First-principles data

B4 magnesium monosulfide was studied in DFT (PBEsol) (remark: doubtful), where its mean coefficient of linear thermal expansion at T = 300 K equals 4.225 ×10⁻⁶ K⁻¹. Experiment gives MgS (cubic, Fm-3m) a linear thermal expansion coefficient of 14.6 10⁻⁶/K.
Within DFT (PBEsol), 3R delafossite CuO₂Y (remark: doubtful) is found to have a mean coefficient of linear thermal expansion at T = 300 K of 1.688 ×10⁻⁶ K⁻¹ and an α_c at 300 K of 0.011 ×10⁻⁶ K⁻¹.
Within DFT (PBEsol), hcp Y (P63/mmc) (at 4 GPa) (remark: doubtful) is found to have a mean coefficient of linear thermal expansion at T = 300 K of 4.283 ×10⁻⁶ K⁻¹. Experiment gives Y (P63/mmc) at ambient pressure a linear thermal expansion coefficient of 10.8 10⁻⁶/K (mean coefficient).
potassium iodide (Fm3̄m, No. 225) (external pressure of 4 GPa) was studied in DFT (PBEsol) (remark: doubtful: the k-mesh, or the interpolation on it, may be too coarse), where its mean coefficient of linear thermal expansion at T = 300 K equals 16.34 ×10⁻⁶ K⁻¹ and its Grüneisen coefficient at a temperature of 300 K equals 1.289. In the lab, KI (Fm-3m) at ambient pressure shows a linear thermal expansion coefficient of 42.6 10⁻⁶/K (313 K). In the lab, KI (NaCl structure, Fm-3m) at ambient pressure shows a Grüneisen parameter of 1.54 (from thermal data).
Within DFT (PBEsol), inverse perovskite InNTi₃ (remark: doubtful: the k-mesh, or the interpolation on it, may be too coarse) is found to have a mean coefficient of linear thermal expansion at T = 300 K of 7.855 ×10⁻⁶ K⁻¹ and a Grüneisen coefficient at a temperature of 300 K of 1.597.
Within DFT (PBE), zinc-blende GeSi (remark: doubtful) is found to have a mean coefficient of linear thermal expansion at T = 300 K of 4.973 ×10⁻⁶ K⁻¹.
magnesium carbodiimide (R3̄m, No. 166) was studied in DFT (PBEsol) (remark: doubtful), where its mean coefficient of linear thermal expansion at T = 300 K equals 10.70 ×10⁻⁶ K⁻¹, its α_c at 300 K equals 2.620 ×10⁻⁶ K⁻¹ and its Grüneisen coefficient at a temperature of 300 K equals 1.213.
Within DFT (PBEsol), HgF2 (Fm-3m) (remark: doubtful) is found to have a mean coefficient of linear thermal expansion at T = 300 K of 25.83 ×10⁻⁶ K⁻¹ and a Grüneisen coefficient at a temperature of 300 K of 2.924.
cubic mercury(II) telluride (F4̄3m, No. 216) was studied in DFT (PBEsol) (remark: doubtful), where its mean coefficient of linear thermal expansion at T = 300 K equals 5.639 ×10⁻⁶ K⁻¹. In the lab, it shows a linear thermal expansion coefficient of 4.6 10⁻⁶/K (300 K).
fcc La (Fm-3m) was studied in DFT (PBEsol) (remark: doubtful), where its mean coefficient of linear thermal expansion at T = 300 K equals 3.535 ×10⁻⁶ K⁻¹ and its Grüneisen coefficient at a temperature of 300 K equals 0.223. In experiments on La (P63/mmc), the linear thermal expansion coefficient is 4.9 10⁻⁶/K (273 to 373 K) and the Grüneisen parameter is 1 (approximate).
tetragonal platinous sulfide (external pressure of 10 GPa) was studied in DFT (PBEsol) (remark: doubtful), where its mean coefficient of linear thermal expansion at T = 300 K equals 1.213 ×10⁻⁶ K⁻¹ and its basal-plane linear expansion coefficient α_⊥ at 300 K equals -0.191 ×10⁻⁶ K⁻¹.
Within DFT (PBEsol), B1 lead monosulfide (remark: doubtful) is found to have a mean coefficient of linear thermal expansion at T = 300 K of 20.72 ×10⁻⁶ K⁻¹. When PbS (Fm-3m) is measured, the linear thermal expansion coefficient is 19 10⁻⁶/K (cubic, single crystal).